cerium palladium silicide CePd2Si2 (space group #139), dilute limit of Ca doping; DFT (r2SCAN) (remark: it replaces Ce); enthalpy of solution at saturation 0.11 eV; volume change of the host lattice -1.8 Å³ per solute atom
hafnium germanide Hf$_5$Ge$_3$ (space group P6$_3$/mcm, hexagonal), single lanthanum impurity atom; DFT (r2SCAN) (remark: it replaces Hf); enthalpy of solution at saturation 1.38 eV; volume change of the host lattice 13.9 Å³ per solute atom
FeB-type HfSi (space group Pnma), dilute Bi solute; DFT (r2SCAN) (remark: it replaces Si); enthalpy of solution at saturation 2.62 eV; volume change of the host lattice 14.8 Å³ per solute atom
DyNi2Ga3 (space group P6/mmm), dilute Sn solute; DFT (r2SCAN) (remark: it replaces Ga); enthalpy of solution at saturation 0.36 eV; volume change of the host lattice 8.3 Å³ per solute atom
δ-Ni$_2$Si, single gallium impurity atom; DFT (r2SCAN) (remark: it replaces Si); enthalpy of solution at saturation -0.05 eV; volume change of the host lattice 2.1 Å³ per solute atom
Cr2N (space group P-31m), dilute Cu solute; DFT (r2SCAN) (remark: it replaces Cr); enthalpy of solution at saturation 1.24 eV; volume change of the host lattice 1.8 Å³ per solute atom
iridium palladium boride IrPdB (space group Fdd2, orthorhombic), single silicon impurity atom; DFT (r2SCAN) (remark: it replaces B); enthalpy of solution at saturation 0.68 eV; volume change of the host lattice 8.4 Å³ per solute atom
chromium boride Cr$_3$B$_4$ (space group Immm, orthorhombic), single antimony impurity atom; DFT (r2SCAN) (remark: it replaces Cr); enthalpy of solution at saturation 5.00 eV; volume change of the host lattice 10.8 Å³ per solute atom